Q: What does DFT-HSE06 give for holes in the valence band of AsNdPd in P63/mmc?
A: The Seebeck coefficient at 900 K (doping 1e+18 per cm³) is -12 μV/K, the Seebeck coefficient at 900 K (doping 1e+19 per cm³) is -12 μV/K, the Seebeck coefficient at 900 K (doping 1e+20 per cm³) is -7 μV/K and the Seebeck coefficient at 900 K (doping 1e+21 per cm³) is 27 μV/K.

Task: estimate the r2SCAN with spin–orbit coupling result for n-type conduction in IrSi3Tb in I4mm (remark: The undoped crystal's own electrons and holes change the coefficient by 10 μV/K or more up to 10²¹ per cm³ at 300 K, up to 10²¹ at 600 K and up to 10²¹ at 900 K, and the second set's often at heavier doping and lower temperature too. Those values, of which some even have their sign reversed, hang on the overlap, and on giving electrons and holes the same relaxation time. In the DFT code and without spin-orbit coupling, HSE06 gives these bands no gap).
Answer: Seebeck coefficient at 900 K (doping 1e+18 per cm³) 5 μV/K, Seebeck coefficient at 900 K (doping 1e+19 per cm³) 5 μV/K, Seebeck coefficient at 900 K (doping 1e+20 per cm³) 5 μV/K and Seebeck coefficient at 900 K (doping 1e+21 per cm³) 3 μV/K

Q: What does HSE06 with spin–orbit coupling give for n-type conduction in Cl7Nb3Te in P-3m1 (remark: The electrons are so heavy that they may hop rather than move in bands, which the calculation assumes)?
A: The Seebeck coefficient at 900 K (doping 1e+18 per cm³) is -777 μV/K, the Seebeck coefficient at 900 K (doping 1e+19 per cm³) is -590 μV/K, the Seebeck coefficient at 900 K (doping 1e+20 per cm³) is -391 μV/K and the Seebeck coefficient at 900 K (doping 1e+21 per cm³) is -185 μV/K.

Q: What does HSE06 with spin–orbit coupling give for holes in the valence band of BiSe2 in C2/m?
A: The Seebeck coefficient at 900 K (doping 1e+18 per cm³) is 597 μV/K, the Seebeck coefficient at 900 K (doping 1e+19 per cm³) is 551 μV/K, the Seebeck coefficient at 900 K (doping 1e+20 per cm³) is 358 μV/K and the Seebeck coefficient at 900 K (doping 1e+21 per cm³) is 178 μV/K.

Task: estimate the HSE06 with spin–orbit coupling result for electrons in monoclinic SiP2O7 in P21/c.
Answer: Seebeck coefficient at 900 K (doping 1e+18 per cm³) -555 μV/K, Seebeck coefficient at 900 K (doping 1e+19 per cm³) -358 μV/K and Seebeck coefficient at 900 K (doping 1e+20 per cm³) -171 μV/K

Q: What does r2SCAN with spin–orbit coupling give for holes in the valence band of AgPrSn in P63mc (remark: The undoped crystal's own electrons and holes change the coefficient by 10 μV/K or more up to 10²⁰ per cm³ at 300 K, up to 10²⁰ at 600 K and up to 10²⁰ at 900 K, and the second set's often at heavier doping and lower temperature too. Those values, of which some even have their sign reversed, hang on the overlap, and on giving electrons and holes the same relaxation time. r2SCAN can close a real gap. In the DFT code and without spin-orbit coupling, HSE06 gives these bands no gap)?
A: The Seebeck coefficient at 900 K (doping 1e+18 per cm³) is -31 μV/K, the Seebeck coefficient at 900 K (doping 1e+19 per cm³) is -31 μV/K, the Seebeck coefficient at 900 K (doping 1e+20 per cm³) is -25 μV/K and the Seebeck coefficient at 900 K (doping 1e+21 per cm³) is 44 μV/K.

Task: estimate the HSE06 with spin–orbit coupling result for holes in the valence band of Al14Ca11O32 in C2 (remark: The holes are so heavy that they may hop rather than move in bands, which the calculation assumes).
Answer: Seebeck coefficient at 900 K (doping 1e+18 per cm³) 785 μV/K, Seebeck coefficient at 900 K (doping 1e+19 per cm³) 587 μV/K, Seebeck coefficient at 900 K (doping 1e+20 per cm³) 389 μV/K and Seebeck coefficient at 900 K (doping 1e+21 per cm³) 197 μV/K

Task: estimate the HSE06 with spin–orbit coupling result for holes in the valence band of AlAsCdSe in R3m.
Answer: Seebeck coefficient at 900 K (doping 1e+18 per cm³) 646 μV/K, Seebeck coefficient at 900 K (doping 1e+19 per cm³) 450 μV/K, Seebeck coefficient at 900 K (doping 1e+20 per cm³) 266 μV/K and Seebeck coefficient at 900 K (doping 1e+21 per cm³) 122 μV/K

Task: estimate the HSE06 with spin–orbit coupling result for holes in the valence band of hexagonal BaO3Ti.
Answer: Seebeck coefficient at 900 K (doping 1e+18 per cm³) 804 μV/K, Seebeck coefficient at 900 K (doping 1e+19 per cm³) 606 μV/K, Seebeck coefficient at 900 K (doping 1e+20 per cm³) 409 μV/K and Seebeck coefficient at 900 K (doping 1e+21 per cm³) 222 μV/K

Q: What does HSE06 with spin–orbit coupling give for n-type conduction in BaO2Sr in P4/mmm?
A: The Seebeck coefficient at 900 K (doping 1e+18 per cm³) is -656 μV/K, the Seebeck coefficient at 900 K (doping 1e+19 per cm³) is -458 μV/K, the Seebeck coefficient at 900 K (doping 1e+20 per cm³) is -264 μV/K and the Seebeck coefficient at 900 K (doping 1e+21 per cm³) is -99 μV/K.

Q: What does r2SCAN with spin–orbit coupling give for holes in the valence band of B6Ca in Pm-3m (remark: The undoped crystal's own electrons and holes change the coefficient by 10 μV/K or more up to 10²⁰ per cm³ at 300 K, up to 10²⁰ at 600 K and up to 10²⁰ at 900 K, and the second set's often at heavier doping and lower temperature too. Those values hang on the overlap, and on giving electrons and holes the same relaxation time. r2SCAN can close a real gap. HSE06 gives these bands a gap of 0.37 eV)?
A: The Seebeck coefficient at 900 K (doping 1e+18 per cm³) is 17 μV/K, the Seebeck coefficient at 900 K (doping 1e+19 per cm³) is 23 μV/K, the Seebeck coefficient at 900 K (doping 1e+20 per cm³) is 78 μV/K and the Seebeck coefficient at 900 K (doping 1e+21 per cm³) is 95 μV/K.

Q: What does DFT-HSE06 give for holes in the valence band of AuDyGe in P63mc?
A: The Seebeck coefficient at 900 K (doping 1e+18 per cm³) is -21 μV/K, the Seebeck coefficient at 900 K (doping 1e+19 per cm³) is -20 μV/K and the Seebeck coefficient at 900 K (doping 1e+20 per cm³) is -7 μV/K.